DFT results

derived from the RPA on formation and cohesion (on r2SCAN's orbitals) gives rhombohedral zinc hexafluorostannate (ZnSnF<sub>6</sub>) (R-3, No. 148) a ΔE<sub>f</sub> per F atom (RPA) of -3.50 eV.